r2SCAN meta-GGA run on Zr₃Ti₃NbN₇ (Cm, monoclinic), H_N defect (site 1 of 7), 1 out of 21 finished: substitutional energy = 2.79 eV
HSE06 hybrid DFT run on SnSb₂Te₄ (R3̄m, rhombohedral), Y_Sb defect, 1 out of 8 (remark: doubtful: it includes the strain energy of another functional's geometry) finished: substitutional energy = -3.80 eV
HSE06 hybrid DFT run on AlB2-type ScB₂, Ca_Sc defect, 1 out of 8 (remark: doubtful: it includes the strain energy of another functional's geometry) finished: substitutional energy = 3.07 eV
r2SCAN meta-GGA run on 3R-AgInO₂, Mn_In defect, 1 out of 7 finished: substitutional energy = -0.34 eV
HSE06 hybrid DFT run on kesterite-type Cu₂ZnGeTe₄, Hf_Cu defect (site 2 of 2), 1 out of 8 (remark: doubtful: it includes the strain energy of another functional's geometry) finished: substitutional energy = 0.69 eV
r2SCAN meta-GGA run on VW₂MoSi₈ (P4/mmm, tetragonal), Sb_Si defect (next to 5 Si, 4 V and 1 W), 1 out of 32 finished: substitutional energy = 1.80 eV
HSE06 hybrid DFT run on L12-ordered CoPt₃, Zr_Pt defect, 1 out of 24 (remark: doubtful: it includes the strain energy of another functional's geometry) finished: substitutional energy = -2.30 eV
PET-OMat-S (machine-learned potential) run on Cd₃SeTe₂ (Cc, monoclinic), As_Se defect, 1 out of 6 finished: substitutional energy = 1.43 eV
r2SCAN meta-GGA run on AgIn₃P₂Te₂ (P4̄m2, tetragonal), Pb_In defect (next to 2 P and 2 Te), 1 out of 12 finished: substitutional energy = 1.26 eV
MACE-MPA-0 (machine-learned potential) run on LuPt2Si2 (P4/nmm), Y substituting for Lu, 1 in 8 finished: substitutional energy = -0.30 eV
DFT (PBEsol) run on Zr₇C₂N₅ (P1̄, triclinic), S_N defect (site 1 of 3), 1 out of 10 finished: substitutional energy = 1.84 eV
PET-OMat-S (machine-learned potential) run on A15 Nb₃Ir, Cu_Ir defect, 1 out of 8 finished: substitutional energy = 2.25 eV
HSE06 hybrid DFT run on ZnS (Cm, monoclinic), Si_Zn defect (site 2 of 5), 1 out of 15 finished: substitutional energy = 3.38 eV
HSE06 hybrid DFT run on ordered NbAs₀.₂₅P₀.₇₅ (Cm, monoclinic), Te_As defect (site 1 of 2), 1 out of 4 (remark: doubtful: it includes the strain energy of another functional's geometry) finished: substitutional energy = 1.51 eV
PET-OMat-S (machine-learned potential) run on InGa₄Al₃P₈ (P4̄2m, tetragonal), Sb_P defect (next to 1 Al, 2 Ga and 1 In), 1 out of 16 finished: substitutional energy = 1.10 eV
HSE06 hybrid DFT run on Ag₂PdSn (P6̄m2, hexagonal), Li_Pd defect, 1 out of 9 finished: substitutional energy = -0.75 eV
DFT (PBEsol) run on V₇Ru (Im3̄m, cubic), Nb_V defect (next to 8 V), 1 out of 28 finished: substitutional energy = 0.34 eV
HSE06 hybrid DFT run on wurtzite-stannite Cu₂ZnGeS₄ (Pmn2₁, orthorhombic), Ag_Cu defect, 1 out of 8 finished: substitutional energy = 0.55 eV
MACE-MPA-0 (machine-learned potential) run on EuRu₂P₂ (I4/mmm, tetragonal), Cu_Ru defect, 1 out of 10 finished: substitutional energy = 1.26 eV
SevenNet-0 (machine-learned potential) run on TiTaRuCo (Pmmm, orthorhombic), Pd_Co defect, 1 out of 8 finished: substitutional energy = -0.36 eV
r2SCAN meta-GGA run on Y₅PtSe₄ (Fmmm, orthorhombic), P_Se defect (site 1 of 2), 1 out of 12 finished: substitutional energy = 0.36 eV
r²SCAN+SOC run on Mg₇In₂Ga₂ (C2/m, monoclinic), Pb_In defect, 1 out of 6 (remark: doubtful: it includes the strain energy of another functional's geometry) finished: substitutional energy = 0.20 eV
rev-vdW-DF2 run on LaAl (Cmcm, orthorhombic), Cd_Al defect (10-fold site), 1 out of 16 (remark: doubtful: it includes the strain energy of another functional's geometry) finished: substitutional energy = 0.36 eV
PET-OMAD-S (machine-learned potential) run on CaZnIn₅ (P4/mmm, tetragonal), Pb_In defect (12-fold site), 1 out of 20 finished: substitutional energy = 0.04 eV
r2SCAN meta-GGA run on B2 CaHg, Ag_Hg defect, 1 out of 16 finished: substitutional energy = 0.67 eV
MACE-MPA-0 (machine-learned potential) run on LaCu₂SnSb (Cmme, orthorhombic), Zn_Cu defect (5-fold site), 1 out of 12 finished: substitutional energy = 0.29 eV
vdW-DF-cx run on chalcopyrite CuInS₂, Lu_In defect, 1 out of 8 (remark: doubtful: it includes the strain energy of another functional's geometry) finished: substitutional energy = -2.72 eV
HSE06 hybrid DFT run on MgScRhIn3 (Pmma), La substituting for Sc, 1 in 4 finished: substitutional energy = -0.72 eV
PET-OMat-S (machine-learned potential) run on UAu₂Sn (R3̄m, rhombohedral), Pb_Sn defect, 1 out of 8 finished: substitutional energy = 0.58 eV
PBEsol+D3(BJ) run on Mg13Ag2 (P-1), In substituting for Ag, 1 in 6 (remark: doubtful: it includes the strain energy of another functional's geometry) finished: substitutional energy = 0.20 eV
DFT (PBEsol) run on Bi2FeAlO6 (R-3), Co substituting for Fe, 1 in 4 (remark: not the ground state) finished: substitutional energy = 1.32 eV
r2SCAN meta-GGA run on MgYRh (P31m), Hf substituting for Y, 1 in 9 finished: substitutional energy = 0.59 eV